With r2SCAN+rVV10 with HSE06 band edges, we obtain for Fm-3m NaCl(110) on Fm-3m CeO2(110) a valence offset (film less substrate) of 0.123 eV and a conduction offset (film less substrate) of 3.33 eV.
Calculations on a P4/mbm RbAlF₄(100)/P2₁/m V₂O₅(001) stack with r2SCAN+rVV10 with HSE06 band edges yield a valence offset (film less substrate) of -0.238 eV and a conduction offset (film less substrate) of 6.59 eV.
With r2SCAN+rVV10 with HSE06 band edges, we obtain for a P4/nmm SrHCl(001)/P6₃/mmc MoS₂(0001) stack a valence offset (film less substrate) of -1.36 eV and a conduction offset (film less substrate) of 2.24 eV.
With r2SCAN+rVV10 with HSE06 band edges, we obtain for F-43m ZnS(110) on Ibam SiS2(010) a valence offset (film less substrate) of 0.175 eV and a conduction offset (film less substrate) of -0.297 eV.
Calculations on a P3̄m1 BaMg₂P₂(0001)/P3̄m1 Pr₂O₃(0001) stack, fit 2 with r2SCAN+rVV10 with HSE06 band edges (remark: 4f levels left out) yield a valence offset (film less substrate) of 2.20 eV and a conduction offset (film less substrate) of -1.24 eV.
With r2SCAN+rVV10 with HSE06 band edges, we obtain for P-43m Cu3TaTe4(100) on C2/m Ga2O3(100) a valence offset (film less substrate) of 3.15 eV and a conduction offset (film less substrate) of 0.61 eV.
Calculations on an Ibam Ba₂ZnSb₂(010)/P6₃mc CdSe(112̄0) stack with r2SCAN+rVV10 with HSE06 band edges yield a valence offset (film less substrate) of 0.60 eV and a conduction offset (film less substrate) of -0.24 eV.
With r2SCAN+rVV10 with HSE06 band edges, we obtain for a P2₁/c Ca₃WO₆(010)/R3c BiAlO₃(112̄0) stack, fit 2 a valence offset (film less substrate) of -0.704 eV and a conduction offset (film less substrate) of 0.235 eV.
Calculations on a R3̄c Ga₂O₃(011̄2)/F4̄3m GaP(110) stack with r2SCAN+rVV10 with HSE06 band edges yield a valence offset (film less substrate) of -3.44 eV and a conduction offset (film less substrate) of -1.01 eV.
With r2SCAN+rVV10 with HSE06 band edges, we obtain for a Fm3̄m SrF₂(110)/P6₃/mmc AgCoO₂(101̄0) stack a valence offset (film less substrate) of -2.78 eV and a conduction offset (film less substrate) of 3.50 eV.
Calculations on a Fm3̄m BaF₂(111)/I4₁/a CaWO₄(112) stack, fit 2 with r2SCAN+rVV10 with HSE06 band edges yield a valence offset (film less substrate) of -1.46 eV and a conduction offset (film less substrate) of 1.80 eV.
Calculations on an I4̄3d Bi₄Ge₃O₁₂(110)/F4̄3m CdS(110) stack with r2SCAN+rVV10 with HSE06 band edges yield a valence offset (film less substrate) of -0.816 eV.
Calculations on a Fm3̄m KCl(100)/Pmn2₁ AgCu₂PS₄(010) stack with r2SCAN+rVV10 with HSE06 band edges yield a valence offset (film less substrate) of -1.92 eV and a conduction offset (film less substrate) of 2.18 eV.
With r2SCAN+rVV10 with HSE06 band edges, we obtain for an Immm Na₂PtO₂(010)/P4/nmm BaHBr(001) stack a valence offset (film less substrate) of 0.89 eV and a conduction offset (film less substrate) of 0.00 eV.
Calculations on Fm-3m RbH(110) on Fd-3m MgAl2O4(100), fit 3 with r2SCAN+rVV10 with HSE06 band edges yield a valence offset (film less substrate) of 2.56 eV and a conduction offset (film less substrate) of -0.809 eV.
With r2SCAN+rVV10 with HSE06 band edges, we obtain for a Pm3̄m BaSnO₃(110)/I4̄2d AgGaS₂(101) stack, fit 2 a valence offset (film less substrate) of -1.98 eV and a conduction offset (film less substrate) of -1.67 eV.